DFT results

Calculations on Y5Bi3S [P6_3/mcm] with r2SCAN+rVV10 yield an energy above the convex hull of 0.0 meV/atom, an atomization energy per atom of 4.90 eV/atom, an electronic density of states at the Fermi level N(EF) of 0.55 per eV per atom, a γ_bare of 11.79 mJ/(mol K²), a density of 7.76 g/cm³ and a formation energy with SOC of -1.273 eV/atom.
With DFT (r2SCAN), we obtain for RuAl6 [Cmcm] a vibrational entropy at 50 K of 10.5 J/(mol K), a vibrational entropy at 100 K of 44.1 J/(mol K), a vibrational entropy at 200 K of 118.3 J/(mol K), a vibrational entropy at 298 K of 176.4 J/(mol K), a vibrational entropy at 600 K of 290.5 J/(mol K) and a vibrational entropy at 1000 K of 378.0 J/(mol K).
Calculations on YMgO [Cmce] with DFT (r2SCAN) yield an energy above the convex hull of 66 meV/atom, an atomization energy per atom of 5.02 eV/atom, an electronic density of states at the Fermi level N(EF) of 0.17 per eV per atom, a γ_bare of 1.20 mJ/(mol K²) and a density of 3.41 g/cm³.
With r2SCAN+rVV10, we obtain for amorphous Hf50Al26Zr15La9 oxynitride with 31% N (remark: a learned potential made the glass) a vibrational entropy (300 K) of 2.30 k_B per atom and an energy of zero-point motion of 71.7 meV/atom.
With DFT (r2SCAN), we obtain for CaLa2Pt [Cmcm] an energy above the convex hull of 81 meV/atom, an atomization energy per atom of 4.52 eV/atom, an electronic density of states at the Fermi level N(EF) of 0.89 per eV per atom, a γ_bare of 8.40 mJ/(mol K²), a density of 6.77 g/cm³ and a formation energy with SOC of -0.604 eV/atom.
With DFT (r2SCAN), we obtain for Rb2NaAl3F12 [P2_1/m] a vibrational entropy at 50 K of 45 J/(mol K), a vibrational entropy at 100 K of 130 J/(mol K), a vibrational entropy at 200 K of 290 J/(mol K), a vibrational entropy at 298 K of 423 J/(mol K), a vibrational entropy at 600 K of 698 J/(mol K) and a vibrational entropy at 1000 K of 920 J/(mol K).
Calculations on V2Sn [I4/mmm] with DFT-PBEsol yield an absolute entropy at 298.15 K of 85.29 J/(mol K).
With DFT (r2SCAN), we obtain for Ba5MgIn2 [I4/mcm] an energy above the convex hull of 53 meV/atom, an atomization energy per atom of 2.40 eV/atom, an electronic density of states at the Fermi level N(EF) of 0.79 per eV per atom, a γ_bare of 14.96 mJ/(mol K²) and a density of 4.07 g/cm³.
Calculations on VRhCoPt [Pmmm] with PBEsol+DMFT yield an electronic specific heat coefficient of 13.264 mJ/(mol K²).
With DFT (r2SCAN), we obtain for BaMnO2Se [Cmcm] a heat capacity Cv at 50 K of 31.5 J/(mol K), a heat capacity Cv at 100 K of 60.0 J/(mol K), a heat capacity Cv at 200 K of 90.0 J/(mol K), a heat capacity Cv at 298 K of 104.5 J/(mol K), a heat capacity Cv at 600 K of 118.5 J/(mol K) and a heat capacity Cv at 1000 K of 122.5 J/(mol K).
Calculations on MgCo2BiO6 [R3] (biaxially strained by -2% in the (0001) plane) with PBEsol+DMFT yield an electronic specific heat coefficient of 13.51 mJ/(mol K²).
With PBEsol+DMFT at 600 K with a fixed double counting, we obtain for Co5Ni2In11 [F222] (double counting: fixed, bands: pbesol, kelvin: 600) a share of the density of states projected onto magnetic ions at the poorer gap edge in dynamical mean-field theory (0 if there is no gap or a wide band sets it) of 0.00 % and an electronic heat capacity coefficient by DMFT of 110 mJ/(mol K²).